Calculated properties

We ran r2SCAN on CuSnO(AsO4) (space group C2/c) and found that its ε2^inter(3 eV) is 1.2 and its ε2^inter(5 eV) is 1.7. When Sc4AgAu2Ga (space group R-3m) is calculated with r2SCAN, the ε2^inter(3 eV) is 8.8 and the ε2^inter(5 eV) is 8.0. When Mg₂Rh₃Sn₂ (space group R3m) is calculated with r2SCAN, the ε2^inter(0.5 eV) is 48, the ε2^inter(0.75 eV) is 28, the ε2^inter(1 eV) is 15, the ε2^inter(1.25 eV) is 16, the ε2^inter(1.5 eV) is 24 and the ε2^inter(2 eV) is 15. We ran r2SCAN on LaIrIn₄ (space group Cmcm) and found that its ε2^inter(0.5 eV) is 61, its ε2^inter(0.75 eV) is 48, its ε2^inter(1 eV) is 39, its ε2^inter(1.25 eV) is 34, its ε2^inter(1.5 eV) is 25 and its ε2^inter(2 eV) is 19. When Ca₂Cu₄AuGe₃ (space group P4̄m2) is calculated with r2SCAN, the ε2^inter(3 eV) is 7.3 and the ε2^inter(5 eV) is 6.2. We ran r2SCAN on BaAu5 (space group P6/mmm) and found that its ε2^inter(0.5 eV) is 64, its ε2^inter(0.75 eV) is 26, its ε2^inter(1 eV) is 14, its ε2^inter(1.25 eV) is 11, its ε2^inter(1.5 eV) is 9.2 and its ε2^inter(2 eV) is 9.6. When L21 ScPt₂In is calculated with r2SCAN, the ε2^inter(3 eV) is 7.2 and the ε2^inter(5 eV) is 12. We ran r2SCAN on Zr₅CuAl₂ (space group Pbam) and found that its ε2^inter(0.5 eV) is 68, its ε2^inter(0.75 eV) is 52, its ε2^inter(1 eV) is 46, its ε2^inter(1.25 eV) is 32, its ε2^inter(1.5 eV) is 29 and its ε2^inter(2 eV) is 21. When Sc6Ag5Zn (space group Immm) is calculated with r2SCAN, the ε2^inter(3 eV) is 8.1 and the ε2^inter(5 eV) is 6.7. We ran r2SCAN on YZrGa3 (space group Cmcm) and found that its ε2^inter(0.5 eV) is 36, its ε2^inter(0.75 eV) is 29, its ε2^inter(1 eV) is 26, its ε2^inter(1.25 eV) is 23, its ε2^inter(1.5 eV) is 20 and its ε2^inter(2 eV) is 16. We ran r2SCAN on MoRu5 (space group Cm) and found that its ε2^inter(3 eV) is 37 and its ε2^inter(5 eV) is 11. When Ag6AuBi (space group P-6m2) is calculated with r2SCAN, the ε2^inter(3 eV) is 6.6 and the ε2^inter(5 eV) is 4.1.